* L12 Al3Pu: PBEsol conventional cell volume 74.49 Å³, number of atoms in the cell 4
* cubic Cu2AgSb (F-43m, No. 216): rev-vdW-DF2 conventional cell volume 279.2 Å³, number of formula units Z 4
* orthorhombic Mn2Si3Ge (Amm2, No. 38): LDA conventional cell volume 140.2 Å³, number of atoms in the cell 12, volume per atom 11.68 Å³
* HoRh2 (Fd-3m): PBE conventional cell volume (24 atoms) 425.3 Å³
* CdAg2Zn (C2/m): PBEsol conventional cell volume 133.7 Å³, number of formula units Z 2
* InSbSe (Pm): PET-OMAD-S+D3(BJ) (machine-learned potential) conventional cell volume 181.4 Å³, number of formula units Z 2
* hexagonal PtSrSb (P-6m2, No. 187): r²SCAN conventional cell volume (3 atoms) 80.74 Å³, volume per atom 26.91 Å³
* monoclinic cobalt(II) pyrovanadate (P21/c, No. 14): r²SCAN conventional cell volume 504.2 Å³, number of formula units Z 4
* tetragonal AlGa2MgLa (I-4m2, No. 119): BEEF-vdW conventional cell volume 218.5 Å³, number of atoms in the cell 10, volume per atom 21.85 Å³
* HfNF (P-1): PBE conventional cell volume 165.0 Å³, number of atoms in the cell 12, volume per atom 13.75 Å³
* cubic YLiRb2F6 (Fm-3m, No. 225): LDA conventional cell volume 572.9 Å³, number of formula units Z 4
* monoclinic molybdenum(IV) sulfide (C2/m, No. 12): r2SCAN+rVV10 conventional cell volume (Z = 4) 216.6 Å³, volume per atom 18.05 Å³
* tetragonal Pb5Se2Te3 (I4/mmm, No. 139): PBEsol conventional cell volume 630.0 Å³, number of atoms in the cell 20
* Pd5In2 (Cccm): r²SCAN conventional cell volume 468.6 Å³, number of formula units Z 4
* orthorhombic NbTaSb2 (Imm2, No. 44): PBE conventional cell volume (8 atoms) 171.3 Å³, volume per atom 21.42 Å³
* rhombohedral tetracesium lead hexabromide: PBEsol conventional cell volume (hexagonal axes) 2744 Å³, number of atoms in the cell 66
* PuRh2 (Fd-3m): r²SCAN conventional cell volume 425.0 Å³, number of atoms in the cell 24
* orthorhombic IrRu5MoW (Amm2, No. 38): r²SCAN conventional cell volume (Z = 2) 225.0 Å³, volume per atom 14.06 Å³
* NaS (Fm-3m): PBEsol conventional cell volume (8 atoms) 174.9 Å³, volume per atom 21.86 Å³
* tetragonal Zr2PbBaO6 (P4/mmm, No. 123): r²SCAN conventional cell volume 146.5 Å³, number of atoms in the cell 10
* tetragonal BiCa2 (I4/mmm, No. 139): r2SCAN+rVV10 conventional cell volume 391.2 Å³, number of formula units Z 4
* PdCoGe2 (Pmn21): MACE-MPA-0 (machine-learned potential) conventional cell volume (Z = 2) 118.3 Å³
* monoclinic AuAc3O6 (P2/m, No. 10): r²SCAN conventional cell volume 170.1 Å³, number of atoms in the cell 10, volume per atom 17.01 Å³
* half-Heusler BiCoZr: AM05 conventional cell volume 231.2 Å³, number of formula units Z 4, volume per atom 19.26 Å³